Calculated properties

[r2SCAN with HSE06 band edges] ScNiGa2 in contact with AlN(10-10) (remark: this method failed its lab check): electron Schottky barrier = 1.97 eV, hole Schottky barrier = 3.63 eV
[DFT-r2SCAN] Na4Rh3VS8 (space group R-3m): density of states effective mass for electrons = 3.1 m₀, effective DOS N_c (T = 300 K) = 1.4e+20 cm^-3, energy difference from the first conduction band to the next with the same spin = 0.40 eV, hole effective mass = 5.2 m₀, hole density-of-states effective mass = 7.9 m₀, effective density of states for holes at room temperature = 5.5e+20 cm^-3
[DFT-r2SCAN] Y2RhSb (space group P21/m): electric field gradient V_zz at Rh = 14.0 ×10²¹ V/m², asymmetry parameter of the electric field gradient at Rh = 0.30, electric field gradient V_zz at Sb = -3.24 ×10²¹ V/m², asymmetry parameter of the electric field gradient at Sb = 0.04, unsigned quadrupole coupling constant (QCC) of Sb = 42.5 MHz, highest-frequency Sb NQR line = 12.7 MHz
[DFT-r2SCAN] PdSbTe (space group P213): avg. Bader charge (Pd) = -0.33 e, avg. Bader charge (Sb) = 0.47 e, avg. Bader charge (Te) = -0.14 e
[DFT-r2SCAN] B6As (space group R-3m), at 600 K: phonon frequency below which 50% of the heat is carried for a grain size of 100 nm = 196 cm⁻¹, phonon frequency below which 90% of the heat is carried for a grain size of 100 nm = 449 cm⁻¹
[r2SCAN+D3(BJ)] TeAsI (space group Pm), Pm ordering, 67% unlike pairs: total energy with respect to the P21/m-ordered phase = 155.2 meV atom⁻¹
[r2SCAN+rVV10] C14H12CdN8S2 (space group P-1): second-order elastic constant C45 = 1.0 GPa, second-order elastic constant C46 = 0.4 GPa, second-order elastic constant C56 = -2.8 GPa
[PET-OMat-S (machine-learned potential)] LuNi (space group Pm-3m): volume per atom = 17.8 Å3/atom
[r2SCAN+rVV10] K2PtCl3F (space group Amm2): effective mass of electrons = 0.91 m₀
[r2SCAN with HSE06 band edges] BaZn2(AsO4)2 (space group P21/c), point defect V_As, 4e Wyckoff site, (x, y, z) = (0.06, 0.09, 0.74): number of unpaired spins in charge state -3 = 0.00
[DFT-r2SCAN] ScTa4Mn5 (space group P4/mmm): logarithmic derivative of the magnetic moment with respect to volume = 1.28, bulk modulus B = 152 GPa
[PET-MAD-S 1.6 (machine-learned potential)] BaAl2AgGe (space group I4mm): lowest optical-branch frequency at the BZ center (negative for an imaginary mode) = 97.03 cm⁻¹
[DFT-r2SCAN] amorphous BeGeO3/GaN heterojunction (remark: a learned potential made the glass): gate insulator density ρ_ins = 3.302 g/cm³, ε_inf (insulator) = 2.609
[r2SCAN with HSE06 band edges] TaSi2 in contact with Ge(100): electron Schottky barrier = 0.541 eV, hole Schottky barrier = 0.112 eV
[r2SCAN+rVV10] (20-21)-oriented Zn2GaO2N surface (space group P63mc) (remark: may be polar): surface energy σ = 1.80 J/m^2
[r2SCAN+rVV10] Be4TeS3 (space group I-42m): bulk elastic modulus = 86 GPa
[DFT-r2SCAN] Zr4Ti2Sn3C3 (space group C2/c): electric field gradient V_zz at Ti = 2.65 ×10²¹ V/m², asymmetry parameter of the electric field gradient at Ti = 0.18, unsigned quadrupole coupling constant (QCC) of Ti = 15.8 MHz, highest-frequency Ti NQR line = 3.38 MHz
[DFT-r2SCAN] Ti9ZnAl2 (space group P4/mmm): Ti–Ti nearest-neighbor distance = 2.84 Å, NN Ti–Zn separation = 2.84 Å, NN Ti–Al separation = 2.85 Å
[DFT-r2SCAN] YZrRh (space group Pmmn): interband imaginary permittivity ε″ at 3 eV = 16, interband imaginary permittivity ε″ at 5 eV = 9.0
[DFT-r2SCAN] Sc3Ge (space group Pm-3m): transport spin polarization (negative if minority spins dominate) = 24 %, minimum plasma energy ħω_p over all directions = 3.33 eV, largest principal plasma frequency = 3.33 eV, ρ_0λ = 18.5 10⁻¹⁶ Ω m², resistivity × electron MFP, best axis = 18.5 10⁻¹⁶ Ω m², resistivity times electron mean free path along the axis where the product is largest = 18.5 10⁻¹⁶ Ω m²
[HSE06 with spin–orbit coupling] Ca5Ga2As6 (space group Pbam), valence-band holes: (S²σ/τ)_max at room temperature = 14 ×10¹⁰ W/(m K² s), (S²σ/τ)_max at T = 600 K = 23 ×10¹⁰ W/(m K² s), (S²σ/τ)_max at T = 900 K = 29 ×10¹⁰ W/(m K² s)
[DFT (LDA)] Cs2InCrBr6 (space group Fm-3m), neutral Br vacancy, 30-atom cell, from the pure elements (remark: not the ground state; doubtful: it includes the strain energy of another functional's geometry): energy of formation = 2.34 eV
[DFT-r2SCAN] Ir4CuAl5 (space group P4/mmm): plasma frequency ω_p = 3.90 eV, Fermi velocity v_F (rms) = 6.39 ×10⁵ m/s, ρλ = 24.6 ×10⁻¹⁶ Ω m², min. plasma freq. = 3.88 eV, maximum plasma frequency = 3.94 eV, ρλ product along the best axis = 17.6 ×10⁻¹⁶ Ω m²
[DFT-r2SCAN] BaPd3Ge (space group Imma) (remark: metallic, and in good metals electrons carry most of the heat): bulk/shear modulus ratio = 3.19, v_l = 3.89 km/s, transverse elastic wave velocity v_t = 1.83 km/s, mean sound speed = 2.06 km/s, Debye temperature = 219 K, lower limit of lattice thermal conductivity = 0.54 W m-1 K-1
[r2SCAN+U] Ni5(Se2O5)2(HSeO3)2Cl4 (space group C2/c): volume per atom = 15.7 Å3/atom
[DFT-r2SCAN] ZnGa3 (space group Pm-3m): bulk elastic modulus = 65 GPa
[r2SCAN+rVV10] Cs2Hg3Ge2S8 (space group P-1): root-mean-square displacement of cesium atoms along a at 298 K = 0.173 Å, root mean square displacement (RMSD) of Cs along the crystallographic b axis at 298 K = 0.194 Å, Cs c-axis RMS displacement at 298 K = 0.186 Å, root-mean-square displacement of mercury atoms along a at 298 K = 0.184 Å, root mean square displacement (RMSD) of Hg along the crystallographic b axis at 298 K = 0.180 Å, Hg c-axis RMS displacement at 298 K = 0.150 Å
[r2SCAN+U] Ba2NbMoO6 (space group Fm-3m): net spin moment = 0.00 μB/atom
[r2SCAN+U] Sr2ScCrO6 (space group C2/m): electric field gradient V_zz at Sr = 1.21 ×10²¹ V/m², asymmetry parameter of the electric field gradient at Sr = 0.89, unsigned quadrupole coupling constant (QCC) of Sr = 8.91 MHz, highest-frequency Sr NQR line = 1.38 MHz, electric field gradient V_zz at Sc = 0.95 ×10²¹ V/m², asymmetry parameter of the electric field gradient at Sc = 0.38
[r2SCAN+U] β-CoSO4, for T = 600 K: phonon frequency below which 50% of the heat is carried for a grain size of 100 nm = 76 cm⁻¹, phonon frequency below which 90% of the heat is carried for a grain size of 100 nm = 304 cm⁻¹
[r2SCAN+U] NaFeCmWO6 (space group P21): per-atom electron population of the occupied W(5d) states = 3.0, occupied W 5d band center relative to the valence band maximum = -5.97 eV, per-atom electron population of the occupied O(2p) states = 5.0, occupied O 2p band center relative to the valence band maximum = -4.10 eV
[r2SCAN+U] BiVO3 (space group Cc): stabilization energy of the best altermagnetic state over the best non-altermagnetic state = -15.5 meV per magnetic atom